formula	symmetry	method	result
TiRhZn	P-3m1	DFT (r2SCAN)	average volume per atom 14.4 Å^3/atom
Sr2MgTeO6	I4/m, #87	G0W0 with spin-orbit coupling	calculated band gap 5.60 eV